{"formula": "Mo3Te4Se2", "sg": "P3m1, no. 156", "xc": "r²SCAN+rVV10 and r²SCAN", "hole polaron binding [meV]": 3.0, "mean longitudinal polar phonon [meV]": 31}